Computed values

At the PBE level, ordered HgTe0.5S0.5 (P-4m2, #115) shows a HgTe–HgS mixing energy (F-43m endmembers as reference) of 29.21 meV/atom.